DFT results

formula & space group & system & method & result \\
\hline
pyroxene-type GaBiO$_3$ & - & Bi-site Zn, 1-in-8 replacement & DFT-r2SCAN & substitutional energy 1.42 eV \\
AgPtMgSr & R3m, No. 160 & - & DFT-r2SCAN & interband ε$_2$ at 3 eV 8.1; interband ε$_2$ at 5 eV 2.8 \\
Tl3MnIn3Br8 & R-3m & - & r2SCAN+U+rVV10 & net magnetization 0.00 μ_B/atom \\
zincblende gallium antimonide & - & Mn interstitial migration, doubly positive, unpaired electrons: 5 & RPA+ on HSE06's orbitals & 3D migration barrier 0.48 eV \\
PtSnSe4 & P2/m & - & HSE06+SOC & intrinsic thermopower at 600 K with a scattering rate proportional to the density of states 654 μV K⁻¹; intrinsic thermopower at 900 K with a scattering rate proportional to the density of states 428 μV K⁻¹ \\
La4Ni3Sb8 & P-4m2 & - & r2SCAN+rVV10 & computed E$_g$ 0.00 eV \\
SnBaCl$_4$ & P4/mmm, No. 123 & - & SCAN & ΔE$_f$ -1.99 eV/atom \\
Nb$_4$GeC$_2$Sb & P$\bar{6}$m2, No. 187 & - & DFT-r2SCAN & CIELAB lightness L* 77; redness (a*) 3; color parameter b* 0.00; CIELAB chroma C* 3 \\